PET-OMAD-S (machine-learned potential) run on orthorhombic SnSi7 (No. 25) finished: lowest optical phonon at the zone centre (negative if imaginary) = 70.37 cm⁻¹, mean linear thermal expansion coefficient at 300 K = 2.575 10⁻⁶/K, mean Grüneisen parameter at 300 K = 0.382, heat capacity at constant pressure at 300 K = 166.24 J/(mol K), entropy at 298.15 K = 186.80 J/(mol K)
r²SCAN+rVV10 run on monoclinic Tl5PaS6 (No. 12) finished: energy above hull = 19 meV/atom, cohesive energy = 3.87 eV/atom, states at Fermi level = 0.57 per eV per atom, unenhanced Sommerfeld coefficient = 16.2 mJ/(mol K²), density = 7.52 g/cm³, formation energy with spin-orbit coupling = -0.734 eV/atom
r²SCAN+rVV10 run on tetragonal NdTe2 (No. 129) (remark: 4f levels left out) finished: energy above hull = 12 meV/atom, states at Fermi level = 0.18 per eV per atom, unenhanced Sommerfeld coefficient = 1.29 mJ/(mol K²), density = 7.22 g/cm³, formation energy with spin-orbit coupling = -1.480 eV/atom
PBEsol+DMFT run on trigonal NiAu2Sb6 (No. 162) finished: electronic heat capacity coefficient γ = 8.028 mJ/(mol K²)
r²SCAN, harmonic, at constant volume run on orthorhombic BiNbO4 (No. 52) finished: harmonic heat capacity at 298 K by r2SCAN = 117.6 J/(mol K); vs experiment: BiNbO4 (phase not stated): heat capacity 121.3 J/(mol K) (298.15 K)
a learned potential, quasi-harmonic to first order, at constant pressure, on a structure that the potential relaxed and DFT didn't run on cubic Nd3Te4 (No. 220) finished: heat capacity at constant pressure at 300 K by a learned potential = 175.0 J/(mol K)
DFT (r2SCAN) run on orthorhombic Sr4Ti4O11 (No. 38) finished: energy above hull = 36 meV/atom, cohesive energy = 6.33 eV/atom, states at Fermi level = 0.21 per eV per atom, unenhanced Sommerfeld coefficient = 9.5 mJ/(mol K²), density = 4.95 g/cm³
r²SCAN+rVV10 run on cubic Hg3Se2Cl2 (No. 199) finished: isochoric heat capacity (50 K) = 91.0 J/(mol K), isochoric heat capacity (100 K) = 137.9 J/(mol K), isochoric heat capacity (200 K) = 163.1 J/(mol K), isochoric heat capacity (298 K) = 169.4 J/(mol K), isochoric heat capacity (600 K) = 172.9 J/(mol K), isochoric heat capacity (1000 K) = 174.3 J/(mol K)
PBEsol+DMFT run on Sc2PdAg (P4/mmm) finished: electronic heat capacity coefficient γ = 7.476 mJ/(mol K²)
DFT (r2SCAN) run on orthorhombic La3Mg2Zn9 (No. 71) finished: energy above hull = 4 meV/atom, cohesive energy = 2.38 eV/atom, states at Fermi level = 0.60 per eV per atom, unenhanced Sommerfeld coefficient = 19.6 mJ/(mol K²), density = 6.16 g/cm³
DFT (r2SCAN) run on tetragonal La2YPt4Ge3 (No. 115) finished: energy above hull = 111 meV/atom, cohesive energy = 5.70 eV/atom, states at Fermi level = 0.68 per eV per atom, unenhanced Sommerfeld coefficient = 16.1 mJ/(mol K²), density = 10.84 g/cm³, formation energy with spin-orbit coupling = -1.043 eV/atom
DFT (r2SCAN) run on monoclinic Rh7Ga3 (No. 12) finished: energy above hull = 28 meV/atom, cohesive energy = 5.07 eV/atom, states at Fermi level = 0.64 per eV per atom, unenhanced Sommerfeld coefficient = 15.2 mJ/(mol K²), density = 11.2 g/cm³
DFT (r2SCAN) run on HfGaSn (Cmcm) finished: energy above hull = 72 meV/atom, cohesive energy = 4.49 eV/atom, states at Fermi level = 0.44 per eV per atom, unenhanced Sommerfeld coefficient = 3.15 mJ/(mol K²), density = 10.1 g/cm³, formation energy with spin-orbit coupling = -0.337 eV/atom
DFT (r2SCAN) run on α-Zn3(PO4)2 (No. 15) finished: isochoric heat capacity (50 K) = 46 J/(mol K), isochoric heat capacity (100 K) = 101 J/(mol K), isochoric heat capacity (200 K) = 173 J/(mol K), isochoric heat capacity (298 K) = 218 J/(mol K), isochoric heat capacity (600 K) = 283 J/(mol K), isochoric heat capacity (1000 K) = 307 J/(mol K); vs experiment: Zn3(PO4)2 (phase not stated): heat capacity 234.1 J/(mol K) (298 K)
DFT (r2SCAN) run on YbZn2 (Imma) finished: energy above hull = 0.0 meV/atom, cohesive energy = 2.04 eV/atom, states at Fermi level = 0.85 per eV per atom, unenhanced Sommerfeld coefficient = 6.03 mJ/(mol K²), density = 8.58 g/cm³, formation energy with spin-orbit coupling = -0.400 eV/atom
a learned potential, harmonic, on a structure that the potential relaxed and DFT didn't run on monoclinic LiLa2AuO6 (No. 14), element: Au finished: ratio of the lowest phonon gap's upper edge to its lower (1 if there is no gap) by a learned potential = 1.15, zero-point energy by a learned potential = 61.5 meV per atom, vibrational entropy at 298 K by a learned potential = 210 J/(mol K), mean frequency of Au's vibrations by a learned potential = 210 cm⁻¹
r²SCAN+rVV10 run on a-As40Ge25Se35 (remark: a learned potential made the glass) finished: vibrational entropy at 300 K = 4.63 k_B per atom, zero-point energy = 28.4 meV/atom
r²SCAN+U run on orthorhombic CaMg14NiO16 (No. 47) finished: vibrational entropy (50 K) = 6 J/(mol K), vibrational entropy (100 K) = 51 J/(mol K), vibrational entropy (200 K) = 256 J/(mol K), vibrational entropy (298 K) = 467 J/(mol K), vibrational entropy (600 K) = 944 J/(mol K), vibrational entropy (1000 K) = 1331 J/(mol K)
r²SCAN+U+rVV10 run on hexagonal NiO2 (No. 186) finished: vibrational entropy (50 K) = 1.5 J/(mol K), vibrational entropy (100 K) = 6.0 J/(mol K), vibrational entropy (200 K) = 19.8 J/(mol K), vibrational entropy (298 K) = 35.7 J/(mol K), vibrational entropy (600 K) = 76.5 J/(mol K), vibrational entropy (1000 K) = 111.9 J/(mol K)
r²SCAN+U run on tetragonal ErCrO4 (No. 88) finished: vibrational entropy (50 K) = 7.2 J/(mol K), vibrational entropy (100 K) = 28.2 J/(mol K), vibrational entropy (200 K) = 75.6 J/(mol K), vibrational entropy (298 K) = 115.2 J/(mol K), vibrational entropy (600 K) = 203.4 J/(mol K), vibrational entropy (1000 K) = 275.4 J/(mol K)
DFT (r2SCAN) run on CoRuSn4 (I422) finished: energy above hull = 86 meV/atom, cohesive energy = 4.02 eV/atom, states at Fermi level = 0.30 per eV per atom, unenhanced Sommerfeld coefficient = 4.32 mJ/(mol K²), density = 9.19 g/cm³, formation energy with spin-orbit coupling = -0.002 eV/atom
PBEsol+DMFT run on orthorhombic FeSc2SiGe (No. 44) finished: electronic heat capacity coefficient γ = 9.795 mJ/(mol K²)
DFT (r2SCAN) run on tetragonal Pr2Ni2Cd (No. 127) finished: energy above hull = 22 meV/atom, states at Fermi level = 0.63 per eV per atom, unenhanced Sommerfeld coefficient = 7.40 mJ/(mol K²), density = 7.78 g/cm³
PBEsol+DMFT run on gamma′-TaCo3 finished: electronic heat capacity coefficient γ = 11.140 mJ/(mol K²)